DFT results

Task: estimate the MACE-MPA-0 (machine-learned potential) result for orthorhombic CoPt₃Si₈ (cobalt platinum silicide) in Cmmm, #65.
Answer: unit cell volume 372.9 Å³ and number of atoms in the cell 24

Q: What does BEEF-vdW give for triclinic BiAgP₂S₆ in P1̄, #2 (remark: it relaxed far from the starting structure)?
A: The unit cell volume is 492.8 Å³, the number of atoms in the cell is 20 and the volume per atom is 24.64 Å³.

Task: estimate the PET-MAD-S 1.6 (machine-learned potential) result for orthorhombic ordered SnS₁.₅Se₀.₅ in Ima2, #46.
Answer: cell volume 586.0 Å³, number of atoms in the cell 24 and volume per atom 24.42 Å³

Task: estimate the DFT-LDA result for fcc Au (remark: doubtful).
Answer: volume of the conventional unit cell (4 atoms) 67.56 Å³ and volume per atom 16.89 Å³

Task: estimate the r2SCAN meta-GGA result for tetragonal Ir-Be-Ga-Al compound Ir₆BeGa₄Al in P4mm, #99.
Answer: cell volume (Z = 1) 159.2 Å³

Q: What does DFT-LDA give for tetragonal Hf-Nb-Pt compound HfNb₂Pt in P4₂/mmc, #131?
A: The cell volume is 138.6 Å³ and the number of formula units Z is 2.

Task: estimate the HSE06 hybrid DFT result for RbNaSb2S4 in C2.
Answer: unit-cell volume 477.7 Å³, number of formula units Z 2 and volume per atom 29.86 Å³

Task: estimate the r2SCAN meta-GGA result for hexagonal Li₄SrP₂ (lithium strontium phosphide) in P6₃/mmc, #194.
Answer: volume of the conventional unit cell 249.5 Å³ and number of formula units Z 2

Task: estimate the PET-OMat-S (machine-learned potential) result for cubic HfS₂ (hafnium sulfide) in Fd3̄m, #227.
Answer: conventional cell volume (48 atoms) 1115 Å³

Task: estimate the DFT (PBEsol) result for tetragonal YAgSe₂ (yttrium silver selenide) in P4̄2₁m, #113.
Answer: unit-cell volume (Z = 2) 187.8 Å³

Q: What does r2SCAN meta-GGA give for cubic Nb-Rh-Pd compound Nb₆RhPd in Pm3̄, #200?
A: The unit cell volume (Z = 1) is 137.6 Å³.

Task: estimate the r2SCAN+rVV10 result for La6SbTe5 in C2/m.
Answer: unit cell volume (24 atoms) 814.1 Å³ and volume per atom 33.92 Å³

Task: estimate the r2SCAN meta-GGA result for rhombohedral ZrNbC₂ (zirconium niobium carbide) in R3̄m, #166.
Answer: cell volume V (hexagonal axes, 24 atoms) 290.6 Å³

Task: estimate the DFT (PBEsol) result for Fe3Te4 in C2/m (remark: not the ground state).
Answer: volume of the unit cell 270.1 Å³ and number of formula units Z 2

Task: estimate the DFT (PBEsol) result for monoclinic Fe-Co-Ni-Au compound FeCoNiAu₃ in Pm, #6.
Answer: cell volume V (Z = 1) 84.14 Å³ and volume per atom 14.02 Å³

Q: What does DFT (PBE) give for Ni2In-type Co₂Ge?
A: The conventional cell volume is 69.37 Å³ and the number of atoms in the cell is 6.